Within r2SCAN+rVV10 shifted to the HSE06 gap, Ce2PbAt2 (P-3m1) is found to have a n(0) of 3.64, an electronic dielectric constant of 13.2, an index of refraction at 589 nm of 2.40, a long-wavelength birefringence of 0.709, a Δn at 589 nm of 0.635 and a photon energy at which the direct absorption coefficient reaches 1 μm⁻¹ of 0.60 eV.
Within r2SCAN shifted to the HSE06 gap, Zr(O2)(SO4) (Pnma) is found to have a n(0) of 1.70, an electronic dielectric constant of 2.89, an index of refraction at 589 nm of 1.72, a long-wavelength birefringence of 0.016, a Δn at 589 nm of 0.020 and a V-number of 48.
CaGa4Se7 (Pmn2_1) was studied in r2SCAN+rVV10 shifted to the HSE06 gap, where its n(0) equals 2.48, its electronic dielectric constant equals 6.16, its index of refraction at 589 nm equals 2.65, its long-wavelength birefringence equals 0.090, its Δn at 589 nm equals 0.107 and its V-number equals 11.
Within r2SCAN+rVV10 shifted to the HSE06 gap, ordered Cd0.75Zn0.25Te (P-43m) is found to have a n(0) of 2.70, an electronic dielectric constant of 7.27, an index of refraction at 589 nm of 3.03, a photon energy at which the direct absorption coefficient reaches 1 μm⁻¹ of 1.74 eV, a calculated E_onset − E_g of 0.03 eV and a photon energy at which the direct absorption coefficient reaches 10 μm⁻¹ of 2.90 eV.
Within r2SCAN+rVV10 shifted to the HSE06 gap, Cs2AgAsBr6 (Fm-3m) is found to have a n(0) of 2.40, an electronic dielectric constant of 5.77, an index of refraction at 589 nm of 2.80, a photon energy at which the direct absorption coefficient reaches 1 μm⁻¹ of 2.63 eV, a calculated E_onset − E_g of 1.24 eV and a photon energy at which the direct absorption coefficient reaches 10 μm⁻¹ of 2.63 eV.
Rb3ErY2Se6 (C2/m) was studied in r2SCAN+rVV10 shifted to the HSE06 gap, where its n(0) equals 2.25, its electronic dielectric constant equals 5.07, its index of refraction at 589 nm equals 2.38, its long-wavelength birefringence equals 0.096, its Δn at 589 nm equals 0.132 and its V-number equals 12.
BaSr3Sn4O12 (Pm) was studied in r2SCAN shifted to the HSE06 gap, where its n(0) equals 1.95, its electronic dielectric constant equals 3.79, its index of refraction at 589 nm equals 1.99, its long-wavelength birefringence equals 0.011, its Δn at 589 nm equals 0.011 and its V-number equals 30.
KNi(SeO4)2 (P-1) was studied in r2SCAN+U shifted to the HSE06 gap, where its n(0) equals 1.94, its electronic dielectric constant equals 3.76, its index of refraction at 589 nm equals 2.15, its long-wavelength birefringence equals 0.284, its Δn at 589 nm equals 0.497 and its photon energy at which the direct absorption coefficient reaches 1 μm⁻¹ equals 2.31 eV.
NaCa2YCl8 (P2/m) was studied in r2SCAN+rVV10 shifted to the HSE06 gap, where its n(0) equals 1.68, its electronic dielectric constant equals 2.83, its index of refraction at 589 nm equals 1.71, its long-wavelength birefringence equals 0.028, its Δn at 589 nm equals 0.030 and its V-number equals 43.
Within r2SCAN+rVV10 shifted to the HSE06 gap, Tl2ZnSiTe4 (I-42m) is found to have a n(0) of 3.35, an electronic dielectric constant of 11.2, an index of refraction at 589 nm of 4.02, a long-wavelength birefringence of 0.114, a Δn at 589 nm of 0.521 and a photon energy at which the direct absorption coefficient reaches 1 μm⁻¹ of 1.50 eV.
Within r2SCAN shifted to the HSE06 gap, Li3DyP2 (P-3m1) is found to have a n(0) of 3.14, an electronic dielectric constant of 9.88, an index of refraction at 589 nm of 4.02, a long-wavelength birefringence of 0.009, a Δn at 589 nm of 0.143 and a photon energy at which the direct absorption coefficient reaches 1 μm⁻¹ of 1.76 eV.
Na2YPuS4 (P2/m) was studied in r2SCAN shifted to the HSE06 gap, where its n(0) equals 2.23, its electronic dielectric constant equals 4.99, its index of refraction at 589 nm equals 2.40, its long-wavelength birefringence equals 0.206, its Δn at 589 nm equals 0.327 and its photon energy at which the direct absorption coefficient reaches 1 μm⁻¹ equals 2.29 eV.